Calculated properties

[r2SCAN+U and HSE06] Bi2FeCrO6 in R3: maximum TSM electromechanical coupling k² = 26.7 %, max. e31,f (clamped film) = 3.68 C/m², maximum thin-film energy harvesting figure of merit = 21.4 GPa
[r2SCAN with HSE06 band edges] ordered Ga0.25Al0.75P in P-43m, missing aluminum atom (remark: further charges may be stable): zero-phonon line (ZPL) for electron capture at q = 0 = 1.39 eV, relaxation energy for electron capture in charge state 0 = 0.18 eV, mean phonon energy E_ph for capture of an electron by the 0 charge state = 29 meV, lower bound on the electron–phonon coupling strength (Huang–Rhys S) for electron capture at defect charge 0 = 6.1, classical energy barrier to non-radiative electron capture by the defect in charge state 0 = 2.07 eV, PL peak position for radiative electron capture by the 0 charge state = 1.21 eV
[r2SCAN+rVV10] Bi2 In1 Y1 in P4/mmm: distance between the nearest indium and bismuth atoms = 3.32 angstrom, distance between the nearest yttrium and bismuth atoms = 3.32 angstrom
[PBEsol] Mg1 Na1 O2 Rb1 in C2/c, external pressure of 5 GPa (remark: without LO-TO splitting): highest-frequency Γ mode without LO–TO splitting = 614 1/cm
[r2SCAN+U] magnesium manganese silicate in Pnma, T = 600 K: frequency at 50% cumulative lattice thermal conductivity = 86 1/cm, frequency at 90% cumulative lattice thermal conductivity = 307 1/cm
[r2SCAN] Sn1 Tb1 Zn1 in P63/mmc: formation enthalpy = -0.70 eV/atom
[r2SCAN+rVV10] AlAsS4 in I222: m_e* = 1.00 m_e
[r2SCAN] Hf3 O8 Si1 in P-43m: frequency of the highest phonon mode = 900 1/cm, highest zone-centre LO frequency = 894 1/cm, mean vibrational frequency = 420 1/cm, first-moment Debye temperature = 806 K, widest phononic band gap = 64 1/cm, vibrational zero-point energy = 78.1 meV/atom
[r2SCAN] beta-YbPdSn: spectral width of the hyperbolic regime = 0.00 eV, absorptive part ε_2 of the interband dielectric function averaged from 800 to 2500 nm = 37
[PBEsol] GaAl3Sb4 in P-4m2 (remark: doubtful): m_e* = 0.14 m_e
[HSE06] C1 Ca2 Ir1 Zn1 in P4/mmm, external pressure of 20 GPa: theoretical band gap = 0.00 eV
[PBEsol] I2 Mg2 S3 Sb2 Se1 in Cm: static k value = 29.5